a-Al₂SiO₅, Nb replacing Al, avg. over sites by HSE (remark: this method failed its lab check; a learned potential made the glass; HSE06 spreads holes too much in silica) -> effective electron–electron correlation energy U (charge state +1) 1.40 eV, effective electron–electron correlation energy U (charge state 0) 0.89 eV